Calculated properties

TlAgICl in P3m1 | r2SCAN+rVV10 | calculated least direct gap: 2.50 eV | calculated band gap with spin-orbit coupling: 2.26 eV
CsKNpS3 in C2/c | r2SCAN+rVV10 | volume: 34 Å³ per atom